DFT results

film of orthorhombic zinc chloride (110) on cubic silicon(111), coincidence cell 4 | r2SCAN+rVV10 | minimum interfacial distance 2.11 angstrom
F-43m NiMnSb(100) on Fm-3m RbH(100) | r2SCAN+rVV10 | minimum interfacial distance 1.60 angstrom | interface dipole potential step ΔV 2.59 eV